Computed values

| Crystal | Symmetry | Case | Functional | Remark | net magnetization [Bohr magnetons per atom] |
|---|---|---|---|---|---|
| UBN | Cmcm | - | DFT-r2SCAN | - | 0.00 |
| rhombohedral Mg2O6PY | R-3 | - | r²SCAN+rVV10 | - | 0.00 |
| tetragonal Co4Ga5Ir | P4/mmm | - | DFT-r2SCAN | - | 0.00 |
| orthorhombic BH4In | Cmcm | - | DFT-r2SCAN | - | 0.00 |
| K3Sc3USe8 | R-3m | - | r²SCAN+rVV10 | - | 0.13 |
| rhombohedral Ga4MgNiO8 | R3m | - | r²SCAN+U | - | 0.00 |
| trigonal Mg2N2Zr | P-3m1 | - | r²SCAN+rVV10 | - | 0.00 |
| Co16Si7Ta6 G phase | - | - | DFT-r2SCAN | the magnetic order is undecided | 0.00 |
| monoclinic AlLaO5Zr | P21/c | - | DFT-r2SCAN | - | 0.00 |
| RbFe2As2 | I4/mmm | - | DFT-PBEsol | - | 0.29 |
| orthorhombic B3Nb2Sn | Immm | - | DFT-r2SCAN | - | 0.00 |
| orthorhombic FeGaMo | Imm2 | 120° spiral spin structure | DFT-PBEsol | - | 0.00 |